Computed values

orthorhombic YZn3 (space group Pnma, orthorhombic) was studied in r2SCAN meta-GGA, where its energy above the convex hull equals 0.0 meV per atom, its cohesive energy equals 2.54 eV per atom, its DOS at the Fermi level equals 0.42 per eV per atom, its band-structure Sommerfeld coefficient γ_band equals 4.00 mJ/(mol K²) and its crystal density equals 6.56 g/cc.

Within DFT (PBEsol), Ag2CO3 (space group P21/m) (at 4 GPa) is found to have a softest optical mode frequency at q = 0 (negative if unstable) of 18.32 cm-1, a linear CTE α_avg (300 K) of 13.28 ppm/°C, a mean Gruneisen parameter ⟨γ⟩ (300 K) of 1.196, a constant-pressure heat capacity at 300 K of 107.40 J/(mol K) and a third-law entropy at 298.15 K of 151.44 J/(mol K). Measurements on Ag2CO3 (P21/m) at ambient pressure find a heat capacity of 112.3 J/(mol K) (298 K) and a standard entropy of 167.36 J/(mol K) (298 K).

Within r2SCAN meta-GGA, orthorhombic CrV14W (space group Cmmm, orthorhombic) is found to have an energy above the convex hull of 19 meV per atom, a cohesive energy of 4.80 eV per atom, a DOS at the Fermi level of 1.41 per eV per atom, a band-structure Sommerfeld coefficient γ_band of 53.1 mJ/(mol K²), a crystal density of 7.34 g/cc and a ΔEf with SOC of 0.001 eV per atom.

Au2Ga was studied in r2SCAN meta-GGA, where its volume change on formation from the elements equals -4.95 %, its ΔHf equals -39.51 kJ/mol, its E_hull (compound itself excluded from the hull) equals 2.64 kJ/mol, its Young's modulus E equals 87.000 GPa, its modulus of hydrostatic compression equals 122.3 GPa and its isotropic shear modulus G equals 31.5 GPa.

tetragonal CoCuTi4 (space group P4/mmm, tetragonal) (+1% (110) biaxial strain, out-of-plane dimension fixed) was studied in PBEsol+DMFT, where its coefficient of the T-linear term in the electronic heat capacity equals 13.938 mJ/(mol K²).

Within PBEsol+DMFT, B19 TiPt (space group Pmma) (+2% biaxial strain in the (100) plane) is found to have a coefficient of the T-linear term in the electronic heat capacity of 6.620 mJ/(mol K²).

monoclinic FO4Sr2V (space group P21/c, monoclinic) was studied in PET-MAD, harmonic, at constant volume, on a structure that the potential relaxed and DFT didn't, where its MLIP harmonic CV(298 K) equals 159.2 J/(mol K).

hexagonal NbPdS2 (space group P63/mmc, hexagonal) was studied in r2SCAN meta-GGA, where its energy above the convex hull equals 50 meV per atom, its cohesive energy equals 5.03 eV per atom, its DOS at the Fermi level equals 0.45 per eV per atom, its band-structure Sommerfeld coefficient γ_band equals 4.28 mJ/(mol K²) and its crystal density equals 6.09 g/cc.

monoclinic calcium zirconium selenide (CaZrSe3) (space group P2/m, monoclinic) was studied in PET-MAD, harmonic, at constant volume, on a structure that the potential relaxed and DFT didn't, where its MLIP harmonic CV(298 K) equals 119.0 J/(mol K).

Within r2SCAN+rVV10, melt-quenched amorphous As31Ge12Sb9Se48 (remark: a learned potential made the glass) is found to have a vibrational entropy at 300 K of 4.94 k_B per atom and a zero-point energy (ZPE) of 26.6 meV per atom.

Within r2SCAN meta-GGA, tetragonal Al5CoLa (space group P4/mmm, tetragonal) is found to have an energy above the convex hull of 120 meV per atom, a cohesive energy of 4.15 eV per atom, a DOS at the Fermi level of 0.26 per eV per atom, a band-structure Sommerfeld coefficient γ_band of 4.34 mJ/(mol K²) and a crystal density of 4.28 g/cc.

monoclinic GePt8Zn2 (space group C2/m, monoclinic) was studied in r2SCAN meta-GGA, where its energy above the convex hull equals 93 meV per atom, its cohesive energy equals 5.04 eV per atom, its DOS at the Fermi level equals 0.57 per eV per atom, its band-structure Sommerfeld coefficient γ_band equals 14.9 mJ/(mol K²), its crystal density equals 17.71 g/cc and its ΔEf with SOC equals -0.259 eV per atom.

hexagonal InPdTh (space group P-62m, hexagonal) was studied in r2SCAN meta-GGA, where its vibrational entropy at 50 K equals 21.6 J/(mol K), its vibrational entropy at 100 K equals 57.3 J/(mol K), its vibrational entropy at 200 K equals 104.1 J/(mol K), its vibrational entropy at 298 K equals 132.9 J/(mol K), its vibrational entropy at 600 K equals 184.8 J/(mol K) and its vibrational entropy at 1000 K equals 222.9 J/(mol K).

orthorhombic Sn3Sr2Zn (space group Pmm2, orthorhombic) was studied in r2SCAN meta-GGA, where its energy above the convex hull equals 77 meV per atom, its cohesive energy equals 3.01 eV per atom, its DOS at the Fermi level equals 0.39 per eV per atom, its band-structure Sommerfeld coefficient γ_band equals 5.52 mJ/(mol K²), its crystal density equals 5.43 g/cc and its ΔEf with SOC equals -0.536 eV per atom.

Within r2SCAN, harmonic, at constant volume, monoclinic Ni3RhSi4 (space group Pm, monoclinic) is found to have a r2SCAN harmonic phonon heat capacity at 298 K of 173.6 J/(mol K).

Within r2SCAN+rVV10, melt-quenched amorphous In40O60 (remark: a learned potential made the glass) is found to have a vibrational entropy at 300 K of 2.73 k_B per atom and a zero-point energy (ZPE) of 59.5 meV per atom.

orthorhombic AlAsO6Zn2 (space group Aem2, orthorhombic) was studied in PET-MAD, harmonic, on a structure that the potential relaxed and DFT didn't, where its edge ratio ν_high/ν_low of the lowest-lying vibrational band gap predicted by an ML potential (1 for a gapless spectrum) equals 1.06, its zero-point energy from a machine-learned potential equals 73.8 meV per atom and its vibrational contribution to the entropy at T = 298 K (ML potential) equals 173 J/(mol K).

Within r2SCAN+DMFT at 600 K with a fixed double counting, paramagnetic, beta-Mn-type Al2CMo3 is found to have a charge gap of the paramagnetic DMFT solution of 0.0 eV, a ratio of the DMFT effective mass to the band mass of 1.14, a Sommerfeld constant per formula unit calculated within DMFT of 7.4 mJ/(mol K²), a DMFT instantaneous local magnetic moment of 1.74 μ_B and a DMFT local moment m_loc on long timescales of 0.13 μ_B. In experiments on Al2CMo3 (P4132), the band gap is 0 eV (β-Mn type, a metal, no gap) and the Sommerfeld coefficient is 18 mJ/(mol K²) (β-Mn type, polycrystal, specific heat).

Within PBEsol+DMFT, orthorhombic Ag3Co3Ru2 (space group Pmm2, orthorhombic) is found to have a coefficient of the T-linear term in the electronic heat capacity of 100.80 mJ/(mol K²).

Within r2SCAN meta-GGA, CrB-type niobium monoboride (NbB) (space group Cmcm, orthorhombic) is found to have a heat capacity per unit mass at 300 K of 0.359 J g⁻¹ K⁻¹ and a molar electronic heat capacity Ce of 0.4 J/(mol K).

Within r2SCAN meta-GGA, hexagonal Ga9InZn2 (space group P6/mmm, hexagonal) is found to have an energy above the convex hull of 143 meV per atom, a cohesive energy of 2.43 eV per atom, a DOS at the Fermi level of 0.35 per eV per atom, a band-structure Sommerfeld coefficient γ_band of 10.0 mJ/(mol K²) and a crystal density of 6.36 g/cc.

Y3Ir4Sn4 (space group Immm) was studied in r2SCAN meta-GGA, where its energy above the convex hull equals 196 meV per atom, its cohesive energy equals 5.50 eV per atom, its DOS at the Fermi level equals 0.52 per eV per atom, its band-structure Sommerfeld coefficient γ_band equals 13.5 mJ/(mol K²), its crystal density equals 10.54 g/cc and its ΔEf with SOC equals -0.593 eV per atom.

rhombohedral C3Cr2NTi2 (space group R-3m, rhombohedral) was studied in PBEsol+DMFT, where its coefficient of the T-linear term in the electronic heat capacity equals 13.168 mJ/(mol K²).

Within r2SCAN meta-GGA, TiPd2Pt5 (space group Pbam) is found to have an energy above the convex hull of 33 meV per atom, a cohesive energy of 5.64 eV per atom, a DOS at the Fermi level of 0.82 per eV per atom, a band-structure Sommerfeld coefficient γ_band of 15.44 mJ/(mol K²), a crystal density of 17 g/cc and a ΔEf with SOC of -0.461 eV per atom.